La2Ni2Pd5In in P4/mbm by r²SCAN → avg. Bader vol. (La) 19.5 Å^3, avg. Bader vol. (Ni) 12.6 Å^3, avg. Bader vol. (Pd) 19.0 Å^3, avg. Bader vol. (In) 18.9 Å^3
CrFO<sub>4</sub>P in C2/c by r²SCAN+U → avg. Bader vol. (Cr) 6.7 Å^3, avg. Bader vol. (P) 2.7 Å^3, avg. Bader vol. (O) 14.9 Å^3, avg. Bader vol. (F) 12.5 Å^3
Ba<sub>2</sub>PPd<sub>6</sub>Si in R-3m by r²SCAN → avg. Bader vol. (Ba) 25.3 Å^3, avg. Bader vol. (Pd) 20.8 Å^3, avg. Bader vol. (Si) 14.1 Å^3, avg. Bader vol. (P) 15.9 Å^3
C<sub>2</sub>InSeZr<sub>4</sub> in P-6m2 by r²SCAN → avg. Bader vol. (Zr) 13.9 Å^3, avg. Bader vol. (In) 30.0 Å^3, avg. Bader vol. (C) 15.3 Å^3, avg. Bader vol. (Se) 23.6 Å^3
O<sub>4</sub>Pr<sub>2</sub>Se<sub>3</sub>Sm<sub>2</sub> in Amm2 by r²SCAN → avg. Bader vol. (Pr) 18.2 Å^3, avg. Bader vol. (Sm) 16.9 Å^3, avg. Bader vol. (O) 14.3 Å^3, avg. Bader vol. (Se) 30.6 Å^3
AgAlYZn in F-43m by r²SCAN → avg. Bader vol. (Y) 15.1 Å^3, avg. Bader vol. (Ag) 23.5 Å^3, avg. Bader vol. (Zn) 20.0 Å^3, avg. Bader vol. (Al) 16.8 Å^3
ordered CuIn<sub>0.5</sub>Al<sub>1.5</sub> in P-4m2 by r²SCAN → avg. Bader vol. (Cu) 24.1 Å^3, avg. Bader vol. (In) 21.4 Å^3, avg. Bader vol. (Al) 10.7 Å^3
SrLa2Co3O9 in P1 by r²SCAN+U → avg. Bader vol. (Sr) 15.2 Å^3, avg. Bader vol. (La) 17.0 Å^3, avg. Bader vol. (Co) 6.9 Å^3, avg. Bader vol. (O) 11.2 Å^3
BiS<sub>6</sub>Sc<sub>3</sub> in P2<sub>1</sub>/m by r²SCAN → avg. Bader vol. (Bi) 20.3 Å^3, avg. Bader vol. (Sc) 10.3 Å^3, avg. Bader vol. (S) 26.5 Å^3
Al<sub>2</sub>Fe<sub>2</sub>HfRh<sub>2</sub>Ti in P-4m2 by r²SCAN → avg. Bader vol. (Hf) 12.0 Å^3, avg. Bader vol. (Ti) 9.1 Å^3, avg. Bader vol. (Fe) 15.5 Å^3, avg. Bader vol. (Rh) 22.1 Å^3, avg. Bader vol. (Al) 6.6 Å^3
C<sub>13</sub>H<sub>17</sub>NO<sub>2</sub>S in P-1 by r²SCAN+rVV10 → avg. Bader vol. (C) 9.4 Å^3, avg. Bader vol. (H) 6.7 Å^3, avg. Bader vol. (O) 15.8 Å^3, avg. Bader vol. (N) 14.2 Å^3, avg. Bader vol. (S) 23.4 Å^3
ZrWMo in Imma by r²SCAN → avg. Bader vol. (Zr) 14.6 Å^3, avg. Bader vol. (W) 21.3 Å^3, avg. Bader vol. (Mo) 19.3 Å^3
NiPTi in P-62m by r²SCAN → avg. Bader vol. (Ti) 9.4 Å^3, avg. Bader vol. (Ni) 11.4 Å^3, avg. Bader vol. (P) 16.3 Å^3
Co2NiCuN in P4/mmm by r²SCAN → avg. Bader vol. (Co) 10.3 Å^3, avg. Bader vol. (Ni) 10.5 Å^3, avg. Bader vol. (Cu) 12.5 Å^3, avg. Bader vol. (N) 7.8 Å^3
C<sub>7</sub>H<sub>2</sub>Ag<sub>2</sub>O<sub>6</sub> in C2/c by r²SCAN+rVV10 → avg. Bader vol. (Ag) 18.7 Å^3, avg. Bader vol. (H) 4.6 Å^3, avg. Bader vol. (C) 7.5 Å^3, avg. Bader vol. (O) 13.2 Å^3
CsO<sub>6</sub>PtU in Imma by r²SCAN → avg. Bader vol. (Cs) 37.8 Å^3, avg. Bader vol. (Pt) 11.7 Å^3, avg. Bader vol. (U) 14.2 Å^3, avg. Bader vol. (O) 14.6 Å^3
CeSb<sub>3</sub>Se<sub>8</sub>Tl<sub>3</sub> in R-3m by r²SCAN+rVV10 → avg. Bader vol. (Tl) 30.8 Å^3, avg. Bader vol. (Ce) 19.7 Å^3, avg. Bader vol. (Sb) 22.3 Å^3, avg. Bader vol. (Se) 33.0 Å^3
ordered Mg<sub>1.5</sub>Zn<sub>2.5</sub>Ag in P-1 by r²SCAN → avg. Bader vol. (Mg) 6.8 Å^3, avg. Bader vol. (Ag) 27.7 Å^3, avg. Bader vol. (Zn) 18.2 Å^3
La(OH)2I in P21/m by r²SCAN → avg. Bader vol. (La) 19.3 Å^3, avg. Bader vol. (O) 14.6 Å^3, avg. Bader vol. (H) 2.6 Å^3, avg. Bader vol. (I) 41.1 Å^3
F<sub>2</sub>Mn<sub>3</sub>O<sub>4</sub> in P-1 by r²SCAN+U → avg. Bader vol. (Mn) 7.4 Å^3, avg. Bader vol. (O) 11.8 Å^3, avg. Bader vol. (F) 11.4 Å^3
Ba<sub>2</sub>LaNpS<sub>6</sub> in P2<sub>1</sub>/c by r²SCAN+rVV10 → avg. Bader vol. (Ba) 27.6 Å^3, avg. Bader vol. (La) 20.8 Å^3, avg. Bader vol. (Np) 17.9 Å^3, avg. Bader vol. (S) 32.0 Å^3
Cu<sub>2</sub>Ga<sub>3</sub> in C2/c by r²SCAN → avg. Bader vol. (Cu) 13.4 Å^3, avg. Bader vol. (Ga) 15.9 Å^3
Zr5Ga in P4/mmm by r²SCAN → avg. Bader vol. (Zr) 21.7 Å^3, avg. Bader vol. (Ga) 22.5 Å^3
B<sub>6</sub>Ni<sub>3</sub>Y<sub>2</sub> in Cmmm by r²SCAN → avg. Bader vol. (Y) 12.7 Å^3, avg. Bader vol. (Ni) 11.5 Å^3, avg. Bader vol. (B) 9.2 Å^3
In<sub>2</sub>NiPt<sub>2</sub>ZnZr<sub>3</sub> in Amm2 by r²SCAN → avg. Bader vol. (Zr) 14.1 Å^3, avg. Bader vol. (Ni) 15.8 Å^3, avg. Bader vol. (Pt) 25.1 Å^3, avg. Bader vol. (Zn) 14.9 Å^3, avg. Bader vol. (In) 19.9 Å^3
HfTaTi<sub>2</sub> in P4/mmm by r²SCAN → avg. Bader vol. (Hf) 23.0 Å^3, avg. Bader vol. (Ti) 13.8 Å^3, avg. Bader vol. (Ta) 25.3 Å^3
Ba<sub>2</sub>O<sub>4</sub>Rh in I4/mmm by r²SCAN → avg. Bader vol. (Ba) 22.6 Å^3, avg. Bader vol. (Rh) 10.7 Å^3, avg. Bader vol. (O) 12.8 Å^3
ZrRhZn2 in Pmmn by r²SCAN → avg. Bader vol. (Zr) 13.6 Å^3, avg. Bader vol. (Rh) 20.0 Å^3, avg. Bader vol. (Zn) 14.5 Å^3
PtPTe in Pbcn by r²SCAN+rVV10 → avg. Bader vol. (Pt) 22.9 Å^3, avg. Bader vol. (P) 16.3 Å^3, avg. Bader vol. (Te) 29.1 Å^3
C<sub>2</sub>H<sub>7</sub>BF<sub>4</sub>N<sub>4</sub>O in P2<sub>1</sub>/c by r²SCAN+rVV10 → avg. Bader vol. (C) 3.9 Å^3, avg. Bader vol. (H) 2.7 Å^3, avg. Bader vol. (B) 1.0 Å^3, avg. Bader vol. (O) 16.1 Å^3, avg. Bader vol. (N) 14.9 Å^3, avg. Bader vol. (F) 15.3 Å^3
Fe<sub>3</sub>O<sub>15</sub>Sr<sub>5</sub>W<sub>2</sub> in I4/m by r²SCAN+U → avg. Bader vol. (Sr) 15.8 Å^3, avg. Bader vol. (Fe) 7.8 Å^3, avg. Bader vol. (W) 8.4 Å^3, avg. Bader vol. (O) 12.7 Å^3
Cr<sub>3</sub>La<sub>2</sub>Si<sub>4</sub> in P2<sub>1</sub>/c by r²SCAN → avg. Bader vol. (La) 23.2 Å^3, avg. Bader vol. (Cr) 14.1 Å^3, avg. Bader vol. (Si) 23.5 Å^3